{"compound": "Co₂NiAl₃", "space_group": "P4/mmm, No. 123", "system": "on the lattice of Co2PtAl3", "method": "r²SCAN", "average distance from each atom to its closest neighbor [angstrom]": 2.516, "average of the 12 shortest interatomic distances from the Ni site [angstrom]": 2.650}
{"compound": "Cu₉Ni₂Au", "space_group": "P4/mmm, No. 123", "system": "on the lattice of Pd9Ni2Au", "method": "GGA-PBEsol", "average distance from each atom to its closest neighbor [angstrom]": 2.657, "average of the 12 shortest interatomic distances from the Cu site [angstrom]": 2.715}
{"compound": "titanium orthosilicate (TiSiO₄)", "space_group": "I4₁/a, No. 88", "system": "+4.5% uniaxial strain along [110], other dimensions held", "method": "r²SCAN", "average distance from each atom to its closest neighbor [angstrom]": 1.725, "smallest first-neighbour distance of silicon [angstrom]": 1.667, "longest Si bond length in the first coordination shell [angstrom]": 1.681}
{"compound": "TiZn₇", "space_group": "R3̄m, No. 166", "system": "on the lattice of MnZn7", "method": "GGA-PBEsol", "average distance from each atom to its closest neighbor [angstrom]": 2.672, "average of the 12 shortest interatomic distances from the Ti site [angstrom]": 2.673}